First-principles data

* C8H6Te2 [P21/c]: TM theoretical energy band gap 2.01 eV